Crystal  Symmetry  System  Functional  Remark  Result
ScGeSbO6  P42nm  Si on Sb's site  r2SCAN with HSE06 band edges  further charges may be stable  zero-phonon line for electron capture in charge state 0 2.63 eV; lattice relaxation energy for electron capture by the 0 charge state 1.22 eV; avg. phonon energy (e⁻ capture at q = 0) 65 meV; Huang–Rhys factor S (lower bound, electron capture, q = 0) 18.8; classical energy barrier to non-radiative electron capture by the defect in charge state 0 0.41 eV; emission peak energy for radiative electron capture in charge state 0 1.41 eV
monoclinic Sr2MgTeO6  No. 12  O vacancy, crystallographic position 8j, x/a = 0.02, y/b = 0.26, z/c = 0.28  r2SCAN with HSE06 band edges  further charges may be stable  zero-phonon line for electron capture in charge state +1 2.32 eV; lattice relaxation energy for electron capture by the +1 charge state 1.33 eV; avg. phonon energy (e⁻ capture at q = +1) 61 meV; Huang–Rhys factor S (lower bound, electron capture, q = +1) 21.8; classical energy barrier to non-radiative electron capture by the defect in charge state +1 0.19 eV; emission peak energy for radiative electron capture in charge state +1 0.99 eV
double perovskite Ba2MgWO6  Fm-3m  interstitial H  r2SCAN with HSE06 band edges  further charges may be stable  zero-phonon line (ZPL) for hole capture at q = 0 3.46 eV; reorganisation energy λ for hole capture by a centre of charge 0 0.95 eV; average vibrational quantum for hole capture by a center of charge 0 77 meV; lower bound to the Huang-Rhys S factor for hole capture at a centre in charge state 0 12.3; classical nonradiative hole-trapping barrier (defect charge 0 before capture) 1.67 eV; luminescence peak if a centre of charge 0 captures a hole radiatively 2.51 eV
β-Ca3Al2N4  -  antisite Ca on the Al sublattice  r2SCAN with HSE06 band edges  further charges may be stable  zero-phonon line for electron capture in charge state 0 2.60 eV; lattice relaxation energy for electron capture by the 0 charge state 0.79 eV; avg. phonon energy (e⁻ capture at q = 0) 60 meV; Huang–Rhys factor S (lower bound, electron capture, q = 0) 13.0; classical energy barrier to non-radiative electron capture by the defect in charge state 0 1.05 eV; emission peak energy for radiative electron capture in charge state 0 1.82 eV
FeSi4As4  P1  As vacancy, site 1a at 0.16 0.02 0.31  r2SCAN with HSE06 band edges  further charges may be stable  zero-phonon line (ZPL) for hole capture at q = -1 0.99 eV; reorganisation energy λ for hole capture by a centre of charge -1 0.15 eV; average vibrational quantum for hole capture by a center of charge -1 33 meV; lower bound to the Huang-Rhys S factor for hole capture at a centre in charge state -1 4.6; classical nonradiative hole-trapping barrier (defect charge -1 before capture) 1.17 eV; luminescence peak if a centre of charge -1 captures a hole radiatively 0.84 eV
B1 calcium monoselenide  -  substitutional F on the Se site  r2SCAN+rVV10 with HSE06 band edges  -  zero-phonon line (ZPL) for hole capture at q = 0 2.71 eV; reorganisation energy λ for hole capture by a centre of charge 0 0.77 eV; average vibrational quantum for hole capture by a center of charge 0 27 meV; lower bound to the Huang-Rhys S factor for hole capture at a centre in charge state 0 28.6; classical nonradiative hole-trapping barrier (defect charge 0 before capture) 1.22 eV; luminescence peak if a centre of charge 0 captures a hole radiatively 1.94 eV
monoclinic YMo2SbO9  No. 15  substitutional F on the O site, site (0.08, 0.01, 0.9), multiplicity 8, Wyckoff letter f  r2SCAN with HSE06 band edges  -  zero-phonon line (ZPL) for hole capture at q = 0 2.67 eV; reorganisation energy λ for hole capture by a centre of charge 0 0.91 eV; average vibrational quantum for hole capture by a center of charge 0 76 meV; lower bound to the Huang-Rhys S factor for hole capture at a centre in charge state 0 11.9; classical nonradiative hole-trapping barrier (defect charge 0 before capture) 0.85 eV; luminescence peak if a centre of charge 0 captures a hole radiatively 1.75 eV
zinkosite (anhydrous zinc sulfate)  -  Zn vacancy  r2SCAN with HSE06 band edges  By its imaginary polar vibration the perfect crystal would distort at 0 K, and these numbers are for the undistorted form  zero-phonon line for electron capture in charge state -1 4.30 eV; lattice relaxation energy for electron capture by the -1 charge state 1.95 eV; avg. phonon energy (e⁻ capture at q = -1) 86 meV; classical energy barrier to non-radiative electron capture by the defect in charge state -1 0.71 eV; emission peak energy for radiative electron capture in charge state -1 2.35 eV; luminescence band width at room temperature for capture of an electron by the defect with charge -1 1.00 eV
monoclinic Sr2(CN2)Cl2  No. 12  antisite N on the Cl sublattice  r2SCAN with HSE06 band edges  further charges may be stable  zero-phonon line for electron capture in charge state 0 2.94 eV; lattice relaxation energy for electron capture by the 0 charge state 1.31 eV; avg. phonon energy (e⁻ capture at q = 0) 23 meV; Huang–Rhys factor S (lower bound, electron capture, q = 0) 57.0; classical energy barrier to non-radiative electron capture by the defect in charge state 0 0.50 eV; emission peak energy for radiative electron capture in charge state 0 1.63 eV
orthorhombic RhGeTe  No. 61  Te vacancy  r2SCAN with HSE06 band edges  further charges may be stable  zero-phonon line (ZPL) for hole capture at q = +1 0.34 eV; reorganisation energy λ for hole capture by a centre of charge +1 0.06 eV; luminescence peak if a centre of charge +1 captures a hole radiatively 0.28 eV; emission bandwidth at room temperature for hole capture by a center of charge +1 0.13 eV
orthorhombic yttrium tungstate  -  H interstitial  r2SCAN with HSE06 band edges  -  zero-phonon line (ZPL) for hole capture at q = -1 4.16 eV; reorganisation energy λ for hole capture by a centre of charge -1 2.39 eV; luminescence peak if a centre of charge -1 captures a hole radiatively 1.77 eV; emission bandwidth at room temperature for hole capture by a center of charge -1 0.91 eV
zinc orthosilicate phase II  -  Si vacancy  r2SCAN with HSE06 band edges  -  zero-phonon line for electron capture in charge state +1 2.58 eV; lattice relaxation energy for electron capture by the +1 charge state 1.26 eV; avg. phonon energy (e⁻ capture at q = +1) 49 meV; Huang–Rhys factor S (lower bound, electron capture, q = +1) 25.5; classical energy barrier to non-radiative electron capture by the defect in charge state +1 0.34 eV; emission peak energy for radiative electron capture in charge state +1 1.32 eV